CrBr2 [Cmc21] by HSE06+D3 (remark: not the ground state) -> conventional cell volume 335.7 Å³, number of formula units Z 4